Calculated properties

When Sc2CuSiN4 (P-6m2) is calculated with SevenNet-l3i5 (machine-learned potential), the volume of the conventional unit cell (8 atoms) is 91.46 Å³.

When Sr3PbSe3S (Pm-3m) is calculated with r2SCAN+rVV10, the cell volume V (Z = 1) is 234.2 Å³.

When Hf$_{2}$TaC$_{3}$ (C2/m, monoclinic) is calculated with r²SCAN, the cell volume V (Z = 4) is 287.0 Å³ and the volume per atom is 11.96 Å³.

We ran PBE0 on Hf$_{3}$TiO$_{8}$ (Immm, orthorhombic) and found that its unit cell volume (24 atoms) is 288.0 Å³.

When cerussite (lead(II) carbonate) is calculated with optB88-vdW, the unit cell volume (Z = 4) is 272.6 Å³.

When Fe2Co4Si3Ge (Pmm2) is calculated with GGA-PBEsol, the conventional cell volume is 116.2 Å³ and the number of atoms in the cell is 10.

We ran r²SCAN on pentlandite-type Co$_{8}$RuS$_{8}$ and found that its cell volume V (68 atoms) is 948.6 Å³.

We ran SevenNet-0 (machine-learned potential) on scandium orthotantalate (Pc, monoclinic) and found that its unit cell volume (12 atoms) is 134.4 Å³ and its volume per atom is 11.20 Å³.

We ran vdW-DF2 on Y$_{2}$CrNiGe$_{4}$ (Amm2, orthorhombic) (remark: not the ground state) and found that its unit cell volume (Z = 2) is 329.8 Å³.

When Cu$_{4}$TeS (C222$_{1}$, orthorhombic) is calculated with r2SCAN+rVV10, the cell volume is 400.1 Å³ and the number of formula units Z is 4.

We ran MACE-MPA-0 (machine-learned potential) on YInSc$_{2}$Al$_{2}$N$_{6}$ (Cm, monoclinic) and found that its cell volume is 271.9 Å³ and its number of formula units Z is 2.

When Sr3In8SiI32 (C2/m) is calculated with optB86b-vdW, the volume of the unit cell is 3842 Å³, the number of atoms in the cell is 88 and the volume per atom is 43.66 Å³.